First-principles data

According to HSE06, Ta3Fe (Pm-3n) has a Poisson's ratio (Hill average) of 0.347, a longitudinal speed of sound in a polycrystal of 4.694 km/s, a transverse speed of sound in a polycrystal of 2.270 km/s and an elastic Debye temperature of 301.6 K.